First-principles data

DFT (r2SCAN) predicts that La2MgPt3Si4 [P-4m2] has a states at the Fermi level of 0.33 per eV per atom.
DFT (r2SCAN) predicts that cubic Laves phase NpFe$_2$ has a states at the Fermi level of 1.40 per eV per atom.
DFT (r2SCAN) gives Y$_4$Ru$_2$Au [R$\bar{3}$m, #166] a states at the Fermi level of 0.50 per eV per atom.
DFT (r2SCAN) gives V$_4$SnC$_2$S [P$\bar{6}$m2, #187] a states at the Fermi level of 0.50 per eV per atom.
DFT (r2SCAN) predicts that Ti3PS3 [I4132] has a states at the Fermi level of 0.30 per eV per atom.
DFT (r2SCAN) gives La$_3$Ir$_2$Ge$_3$ [Cmcm, #63] a states at the Fermi level of 0.64 per eV per atom.
DFT (r2SCAN) predicts that Cu$_3$Ag [R$\bar{3}$m, #166] has a states at the Fermi level of 0.28 per eV per atom.
DFT (r2SCAN) predicts that Sc$_5$ZnSn$_3$ [P6$_3$/mcm, #193] has a states at the Fermi level of 0.72 per eV per atom.
DFT (r2SCAN) gives Ag$_2$Zn$_5$ [C2/m, #12] a states at the Fermi level of 0.20 per eV per atom.
r²SCAN+rVV10 predicts that RhAu2Bi8 [C2/m] has a states at the Fermi level of 0.47 per eV per atom.
DFT (r2SCAN) gives Ca$_3$Fe$_2$Cu$_2$As$_4$ [P2/c, #13] a states at the Fermi level of 0.22 per eV per atom.
r²SCAN+U gives Ba$_2$CoRhO$_6$ [I4/mmm, #139] a states at the Fermi level of 0.27 per eV per atom.
DFT (r2SCAN) predicts that CsCl-type RuGa has a states at the Fermi level of 0.88 per eV per atom.
DFT (r2SCAN) gives Au$_3$In$_2$Si [Cmcm, #63] a states at the Fermi level of 0.26 per eV per atom.
DFT (r2SCAN) gives WMn2B [Cmcm] a states at the Fermi level of 0.47 per eV per atom.
DFT (r2SCAN) gives Nb$_2$Pd$_8$Ga [Immm, #71] a states at the Fermi level of 0.42 per eV per atom.